Simulation summary

compound & space group & theory & result \\
\hline
MnTeO4 & P2_1/c, monoclinic & r²SCAN+U & elastic constant C11 205 GPa; elastic constant C12 97.8 GPa; elastic constant C13 108 GPa; elastic constant C22 196 GPa; elastic constant C23 117 GPa; elastic constant C33 305 GPa \\
Bi2NiTiO6 & R3, rhombohedral & r²SCAN+U & elastic constant C11 226 GPa; elastic constant C12 127 GPa; elastic constant C13 54.1 GPa; elastic constant C33 144 GPa; elastic constant C44 48.7 GPa; elastic constant C14 17.7 GPa \\
CaZn10Al2 & Fmmm, orthorhombic & r2SCAN meta-GGA & elastic constant C44 71.4 GPa; elastic constant C55 60.5 GPa; elastic constant C66 55.2 GPa \\
K2CuBr3 & Pnma, orthorhombic & r²SCAN+rVV10 & elastic constant C44 10.9 GPa; elastic constant C55 12.8 GPa; elastic constant C66 9.8 GPa \\
Ba2NiGe & R3m & r²SCAN+rVV10 & elastic constant C11 44.5 GPa; elastic constant C12 21.2 GPa; elastic constant C13 2.9 GPa; elastic constant C33 28.6 GPa; elastic constant C44 1.2 GPa; elastic constant C14 0.7 GPa \\
BaPdTe & P6_3/mmc, hexagonal & r²SCAN+rVV10 & elastic constant C11 113 GPa; elastic constant C12 59.8 GPa; elastic constant C13 30.9 GPa; elastic constant C33 74.3 GPa; elastic constant C44 28.4 GPa \\
BaPd2Bi2 & P21/m & r²SCAN+rVV10 & elastic constant C46 -5.8 GPa \\
NdRh2Si2 & I4/mmm, tetragonal & r2SCAN meta-GGA & elastic constant C11 259 GPa; elastic constant C12 129 GPa; elastic constant C13 94.7 GPa; elastic constant C33 218 GPa; elastic constant C44 104 GPa; elastic constant C66 130 GPa \\
GdFe2Si2 & I4/mmm, tetragonal & r2SCAN meta-GGA & elastic constant C11 193 GPa; elastic constant C12 101 GPa; elastic constant C13 78.7 GPa; elastic constant C33 234 GPa; elastic constant C44 82.4 GPa; elastic constant C66 101 GPa \\
Y8CuTe4Se3 & R-3m & r²SCAN+rVV10 & elastic constant C11 115 GPa; elastic constant C12 36.6 GPa; elastic constant C13 50.2 GPa; elastic constant C33 105 GPa; elastic constant C44 52.9 GPa; elastic constant C14 -21.6 GPa \\
BaNbO2(AsO4) & P2_1/c, monoclinic & r2SCAN meta-GGA & elastic constant C44 36.5 GPa; elastic constant C55 23.0 GPa; elastic constant C66 31.4 GPa; elastic constant C15 4.9 GPa; elastic constant C25 -3.8 GPa; elastic constant C35 1.3 GPa \\
Sc3Hf2ZrN6 & C2/m, monoclinic & r2SCAN meta-GGA & elastic constant C46 10.0 GPa \\
Zr2Ir3PtSi4 & P-4m2 & r2SCAN meta-GGA & elastic constant C11 286 GPa; elastic constant C12 168 GPa; elastic constant C13 199 GPa; elastic constant C33 281 GPa; elastic constant C44 74.6 GPa; elastic constant C66 99.7 GPa \\
Hf6N5 & C2/m, monoclinic & r2SCAN meta-GGA & elastic constant C11 426 GPa; elastic constant C12 152 GPa; elastic constant C13 171 GPa; elastic constant C22 426 GPa; elastic constant C23 170 GPa; elastic constant C33 413 GPa \\
pyrochlore yttrium pyrogermanate & Fd-3m, cubic & r2SCAN meta-GGA & elastic constant C11 391 GPa; elastic constant C12 128 GPa; elastic constant C44 119 GPa \\
Ti3Ni2Ir2 & C2/m, monoclinic & r2SCAN meta-GGA & elastic constant C44 109 GPa; elastic constant C55 73.4 GPa; elastic constant C66 96.7 GPa; elastic constant C15 -21.9 GPa; elastic constant C25 15.4 GPa; elastic constant C35 29.1 GPa \\
Cu2CdSiSe2S2 & Fmm2 & r2SCAN meta-GGA & elastic constant C11 118 GPa; elastic constant C12 42.4 GPa; elastic constant C13 62.5 GPa; elastic constant C22 130 GPa; elastic constant C23 58.5 GPa; elastic constant C33 91.1 GPa \\
Li4MnTiO6 & C2, monoclinic & r²SCAN+U & elastic constant C46 -20.8 GPa \\
wurtzite-kesterite copper zinc silicon sulfide & - & r2SCAN meta-GGA & elastic constant C11 176 GPa; elastic constant C12 51.3 GPa; elastic constant C13 49.1 GPa; elastic constant C22 139 GPa; elastic constant C23 64.7 GPa; elastic constant C33 133 GPa \\
Cs4HgAs2 & R-3m, rhombohedral & r²SCAN+rVV10 & elastic constant C11 22.9 GPa; elastic constant C12 10.8 GPa; elastic constant C13 7.4 GPa; elastic constant C33 30.8 GPa; elastic constant C44 3.7 GPa; elastic constant C14 -0.7 GPa \\
Hf2AlB2 & Cmmm, orthorhombic & r2SCAN meta-GGA & elastic constant C11 384 GPa; elastic constant C12 87.6 GPa; elastic constant C13 116 GPa; elastic constant C22 253 GPa; elastic constant C23 127 GPa; elastic constant C33 290 GPa \\
Ca5Y3Se8 & R-3m & r²SCAN+rVV10 & elastic constant C11 119 GPa; elastic constant C12 31.4 GPa; elastic constant C13 45.1 GPa; elastic constant C33 105 GPa; elastic constant C44 56.6 GPa; elastic constant C14 -19.1 GPa \\
MoIrP & Pnma & r2SCAN meta-GGA & elastic constant C44 130 GPa; elastic constant C55 119 GPa; elastic constant C66 182 GPa \\
Zn2InTaN4 & Pmn2_1, orthorhombic & r2SCAN meta-GGA & elastic constant C11 258 GPa; elastic constant C12 123 GPa; elastic constant C13 112 GPa; elastic constant C22 233 GPa; elastic constant C23 104 GPa; elastic constant C33 248 GPa \\
Ca2MgRh4Ga3 & P-4m2, tetragonal & r2SCAN meta-GGA & elastic constant C11 148 GPa; elastic constant C12 69.3 GPa; elastic constant C13 91.7 GPa; elastic constant C33 145 GPa; elastic constant C44 27.9 GPa; elastic constant C66 41.3 GPa \\
fergusonite yttrium niobate & C2/c, monoclinic & r2SCAN meta-GGA & elastic constant C44 56.3 GPa; elastic constant C55 84.2 GPa; elastic constant C66 54.9 GPa; elastic constant C15 27.5 GPa; elastic constant C25 -2.3 GPa; elastic constant C35 -24.9 GPa \\
Y3Au4Al2 & Amm2 & r2SCAN meta-GGA & elastic constant C44 33.2 GPa; elastic constant C55 54.0 GPa; elastic constant C66 58.3 GPa \\
RbCu4S3 & P4/mmm, tetragonal & r2SCAN meta-GGA & elastic constant C11 97.4 GPa; elastic constant C12 17.7 GPa; elastic constant C13 40.8 GPa; elastic constant C33 68.8 GPa; elastic constant C44 23.9 GPa; elastic constant C66 17.6 GPa \\
TaSnSb & Fddd & r2SCAN meta-GGA & elastic constant C11 217 GPa; elastic constant C12 67.3 GPa; elastic constant C13 63.9 GPa; elastic constant C22 209 GPa; elastic constant C23 74.4 GPa; elastic constant C33 235 GPa \\
Sn3S4 & C2/m, monoclinic & r²SCAN+rVV10 & elastic constant C11 78.2 GPa; elastic constant C12 39.6 GPa; elastic constant C13 22.7 GPa; elastic constant C22 114 GPa; elastic constant C23 23.9 GPa; elastic constant C33 42.1 GPa \\
La2HfSe5 & Pnma, orthorhombic & r2SCAN meta-GGA & elastic constant C44 50.6 GPa; elastic constant C55 25.6 GPa; elastic constant C66 44.7 GPa \\
Mg2Rh2In & Immm, orthorhombic & r2SCAN meta-GGA & elastic constant C11 192 GPa; elastic constant C12 115 GPa; elastic constant C13 63.6 GPa; elastic constant C22 219 GPa; elastic constant C23 57.4 GPa; elastic constant C33 106 GPa \\